Computed values

Q: What does r²SCAN+rVV10 give for TaInS3I (space group Pmmn) (remark: the magnetic order is undecided)?
A: The total magnetic moment per formula unit is 0.00 μB.

Q: What does PBE give for PtCr4Si (space group Pccm)?
A: The total magnetic moment per formula unit is 0.00 μB.

Task: estimate the PBE+U result for VCdTlO4 (space group Cmcm).
Answer: total magnetic moment per formula unit 0.00 μB

Task: estimate the r²SCAN result for SnCu2Pt5 (space group Pbam).
Answer: total magnetic moment per formula unit 0.00 μB

Q: What does LDA+U give for NbCrO3 (space group R-3c) (remark: another spin order may be lower)?
A: The total magnetic moment per formula unit is 4.70 μB.

Q: What does optB88-vdW give for VZn2S4 (space group I-4) (remark: another spin order may be lower)?
A: The total magnetic moment per formula unit is 1.00 μB.

Q: What does r²SCAN give for SnCo3Mn2 (space group Cmmm) (remark: another spin order may be lower)?
A: The total magnetic moment per formula unit is 9.23 μB.

Q: What does r²SCAN+rVV10 give for SnSb4 (space group R-3m)?
A: The total magnetic moment per formula unit is 0.00 μB.

Q: What does r²SCAN+U give for scheelite-type MoEuO4?
A: The total magnetic moment per formula unit is 7.00 μB.

Task: estimate the r²SCAN result for TaWCo4 (space group Cmmm) (remark: doubtful: it relaxed to a cell whose proportions differ from the given one's by over 8%; another spin order may be lower).
Answer: total magnetic moment per formula unit 6.08 μB

Task: estimate the r²SCAN result for YZrS3 (space group Pnma).
Answer: total magnetic moment per formula unit 0.00 μB

Task: estimate the r²SCAN result for Mn2NbC8N8 (space group P422).
Answer: total magnetic moment per formula unit 9.00 μB

Q: What does r²SCAN give for Hf6NiTe2 (space group P-62m)?
A: The total magnetic moment per formula unit is 0.00 μB.

Task: estimate the r²SCAN result for CoLiF4 (space group P2_1/c) (remark: not the ground state).
Answer: total magnetic moment per formula unit 4.00 μB

Q: What does HSEsol give for Hg3In2Se6 (space group C2)?
A: The total magnetic moment per formula unit is 0.00 μB.

Task: estimate the r²SCAN+U result for Mn3CrO6 (space group R-3).
Answer: total magnetic moment per formula unit 15.0 μB

Task: estimate the r²SCAN+rVV10 result for Fe2VS4 (space group Pc).
Answer: total magnetic moment per formula unit 0.00 μB

Q: What does PBEsol give for B2 MnNi (space group Pm-3m)?
A: The total magnetic moment per formula unit is 4.32 μB.

Task: estimate the r²SCAN result for NiPtFe2 (space group Pmmm).
Answer: total magnetic moment per formula unit 7.07 μB

Task: estimate the r²SCAN result for RuTaO5 (space group P2/m).
Answer: total magnetic moment per formula unit 0.00 μB

Task: estimate the TPSS result for L12 MnNi3 (space group Pm-3m).
Answer: total magnetic moment per formula unit 5.09 μB

Task: estimate the r²SCAN result for InK5B6O12 (space group C2).
Answer: total magnetic moment per formula unit 0.00 μB

Task: estimate the BEEF-vdW result for Ni2MoZrGe4 (space group P4mm).
Answer: total magnetic moment per formula unit 0.37 μB

Q: What does PBE0 give for LuLiCs2F6 (space group Fm-3m)?
A: The total magnetic moment per formula unit is 0.00 μB.

Task: estimate the r²SCAN+U result for PuFeSr2O6 (space group P2_1/c).
Answer: total magnetic moment per formula unit 8.0 μB

Task: estimate the r²SCAN result for VCa2O4 (space group I4/mmm) (remark: other calculations of this phase find no net moment).
Answer: total magnetic moment per formula unit 0.99 μB

Task: estimate the r²SCAN+rVV10 result for Rb2PaBr2Cl4 (space group I4/mmm).
Answer: total magnetic moment per formula unit 1.00 μB

Task: estimate the PBE+U result for VRb3Si2O7 (space group Cmcm) (remark: another spin order may be lower).
Answer: total magnetic moment per formula unit 2.00 μB

Q: What does r²SCAN+rVV10 give for LiBH4 (space group P4_2/nmc)?
A: The total magnetic moment per formula unit is 0.00 μB.

Q: What does OFR2 give for USn (space group Pm-3m) (remark: another spin order may be lower)?
A: The total magnetic moment per formula unit is 3.45 μB.

Q: What does PBE give for CoNi2P (space group I-4)?
A: The total magnetic moment per formula unit is 0.00 μB.

Q: What does PBE give for CuPt6Hf (space group Fm-3m)?
A: The total magnetic moment per formula unit is 0.00 μB.